Computed values

- I4/mmm Gd2BiO2(101) on I4/mmm ZrH2(101): r2SCAN+rVV10 work of separation 1.12 J m⁻², smallest cross-interface atomic separation 2.11 angstrom, work function of Gd2BiO2 minus that of ZrH2 -0.37 eV
- K(110) on BAs(110): r2SCAN+rVV10 (remark: this method failed a lab check: work of separation) work of separation 0.818 J m⁻²
- I4/mmm WSi2(101) on Pnma LaYO3(001): r2SCAN+rVV10 (remark: this method failed a lab check: work of separation) work of separation 1.71 J m⁻²
- ZrPtGe(101) on PdTe2(0001): r2SCAN+rVV10 work of separation 1.69 J m⁻², smallest cross-interface atomic separation 2.69 angstrom, work function of ZrPtGe minus that of PdTe2 -1.10 eV